Calculated properties

At the PBE+U level, NaCoNbO4 (P4322) shows a cell volume V of 351.4 Å³ and a number of formula units Z of 4.
At the PBEsol level, intermetallic CoNiCu (P4/nmm, #129) shows a cell volume V of 64.01 Å³ and a number of atoms in the cell of 6.
At the r2SCAN level, the molybdenum copper zinc nitride Mo6CuZn3N2 (R32, #155) shows a cell volume V (hexagonal axes, 72 atoms) of 922.3 Å³ and a volume per atom of 12.81 Å³.
At the PBE+D3(BJ) level, ordered SnSe1.25Te0.75 (P3m1, #156) shows a cell volume V of 319.3 Å³ and a number of atoms in the cell of 12.
According to SevenNet-l3i5+D3(BJ) (machine-learned potential), HgBrI (P-4m2, #115) has a cell volume V of 224.9 Å³ and a number of formula units Z of 2.
At the PET-MAD-S 1.6 (machine-learned potential) level, the potassium chloride KCl2 (P-1, #2) shows a cell volume V (6 atoms) of 192.7 Å³ and a volume per atom of 32.12 Å³.
At the r2SCAN level, the barium calcium tin germanide BaCaSn2Ge2 (P-3m1, #164) shows a cell volume V of 175.3 Å³, a number of formula units Z of 1 and a volume per atom of 29.21 Å³.
At the r2SCAN level, Ca2MgH6 (P-3m1) shows a cell volume V (9 atoms) of 93.14 Å³.
At the r2SCAN level, SrPt3Ag2 (P6/mmm) shows a cell volume V of 117.1 Å³, a number of atoms in the cell of 6 and a volume per atom of 19.51 Å³.
At the PBE level, Cs5BaAs2I (Cccm) shows a cell volume V (36 atoms) of 1959 Å³.
According to r2SCAN, the chromium boride Cr5B6 (Cmmm, #65) has a cell volume V (22 atoms) of 177.8 Å³.
According to PBEsol, the lutetium indium selenide LuInSe2 (R3m, #160) has a cell volume V (hexagonal axes, 12 atoms) of 316.0 Å³.